Simulation summary

According to r2SCAN, intermetallic FeNi₂ (I4₁/amd) has a resistivity × MFP, worst axis of 10.7 ×10⁻¹⁶ Ω m² and a transport spin polarization Pt of 85 %.

According to r2SCAN+rVV10, C₁₀H₇ClN₂ (P2₁/c) has a shortest H–N bond length of 1.02 Å, a shortest C–H bond length of 1.08 Å, a shortest C–N bond length of 1.15 Å, a C–C nearest-neighbor distance of 1.37 Å and a shortest C–Cl bond length of 1.75 Å.

According to r2SCAN+U, Co(IO₃)₄ (P2₁) has a K0 of 26 GPa.

At the r2SCAN level, wurtz-kesterite Li₂ZnSnS₄ shows a C46 of -0.5 GPa.

According to LDA, intermetallic Au₃AgPb₄ (R3m) has a DOS near EF (about ±0.2 eV) of 0.401 states/eV per atom.

At the HSE06 level, an O vacancy defect next to Mg incorporated on the Si sublattice in α-quartz SiO₂ (remark: the host may rearrange around Mg_Si(0)) shows a binding energy Eb (isolated defects minus complex) for neutral pair from neutral constituents of 5.62 eV.

According to r2SCAN+rVV10, CH₇N₇O₄ (Pc) has an effective mass of holes in the a direction of 1.5 mₑ.

According to HSE06, sodium thorium antimonide (Na₂ThSb₂) (P-3m1) has an electron effective mass m* of 0.55 mₑ.